Formula, Symmetry, Method, Unit-cell volume [Å³], Number of formula units Z
SrSeO3, "P2_1/m, No. 11", r2SCAN+rVV10, 149.8, 2